compound & space group & method & remark & result \\
\hline
monoclinic strontium aluminum osmium oxide SrAlOsO$_5$ & C2/c, no. 15 & r²SCAN & - & hull distance 14 meV per atom; cohesive energy (E$_{coh}$) 5.87 eV/atom; ρ 6.25 g cm⁻³; formation energy with SOC -2.408 eV/atom \\
Ir(111)–Ti-terminated PbTiO$_3$(100) (tetragonal perovskite structure) interface & - & r2SCAN+rVV10 & this method failed a lab check: a work of adhesion's change between two substrates & work of separation 1.62 J/m2; adhesion energy W$_{ad}$ (capped at twice the metal's surface energy) 1.62 J/m2; contact angle 116 deg \\
orthorhombic vanadium tetrafluoride (VF$_4$) & Pmna, no. 53 & r2SCAN+U+rVV10 & - & maximum integrated spin magnetization within an atomic sphere 0.75 Bohr magnetons; average spin splitting in the highest 1 eV of occupied states 0.002 eV; mean spin splitting ⟨ΔE$_s$⟩ of the empty bands (lowest 1 eV) 0.004 eV; energy of the lowest competing magnetic order relative to the lowest altermagnetic order 0.0 meV per magnetic atom \\
monoclinic Bi$_3$SbS$_6$ & P2$_1$/m, no. 11 & HSE06 + spin-orbit coupling & - & intrinsic Seebeck coefficient along the direction of highest electrical conductivity at 600 K -602 μV K⁻¹; intrinsic Seebeck coefficient along the direction of highest electrical conductivity at 900 K -421 μV K⁻¹; intrinsic thermopower along the second most conductive direction at 600 K -761 μV K⁻¹; intrinsic thermopower along the second most conductive direction at 900 K -506 μV K⁻¹; zero-doping Seebeck coefficient at 600 K in the third most conductive principal direction -276 μV K⁻¹; zero-doping Seebeck coefficient at 900 K in the third most conductive principal direction -92 μV K⁻¹ \\